DFT results

[GGA-PBEsol] WCoPtNi [Pmmm]: cell volume V (4 atoms) = 50.62 Å³
[BLYP] scheelite-type SrMoO4 [I41/a]: cell volume V = 376.8 Å³, number of atoms in the cell = 24, volume per atom = 15.70 Å³